Computed values

OTeV (Pmmn) by r2SCAN+rVV10 (remark: metallic, and in good metals electrons carry most of the heat) → B/G ratio 1.90, longitudinal elastic wave velocity (vl) 3.86 km s⁻¹, shear-wave speed cs 2.15 km s⁻¹, vm 2.39 km s⁻¹, T_Debye 274 K, minimum phonon thermal conductivity 0.67 W m-1 K-1